Task: estimate the the Boltzmann equation for a metal (r2SCAN, scaled by Ziman's formula, with PBEsol's spin-orbit correction) result for the Au-Ga compound AuGa in Pnma, #62.
Answer: electrical resistivity due to phonon scattering at 77 K in the Ziman approximation, using r2SCAN with any correction for spin-orbit interaction 3.55 uOhm cm